DFT results

Crystal & Symmetry & System & Functional & Result \\
\hline
Ca2Ga2Sn & Cmmm & - & DFT-r2SCAN & volume 23.8 Å^3/atom \\
orthorhombic DyIS & No. 59 & positive charge carriers (holes) & DFT-HSE06 & thermopower S with 1e+18 carriers/cm³ at 900 K 729 μV/K; thermopower S with 1e+19 carriers/cm³ at 900 K 531 μV/K; thermopower S with 1e+20 carriers/cm³ at 900 K 335 μV/K; thermopower S with 1e+21 carriers/cm³ at 900 K 155 μV/K \\